According to DFT-HSE06, SnHPO3 (space group No. 9) has a calculated Eg^dir of 4.64 eV. According to PBE+D3(BJ), SnGe5(010) (space group No. 44) (H-terminated 6.2 Å slab) has a calculated direct gap Eg,dir of 0.996 eV.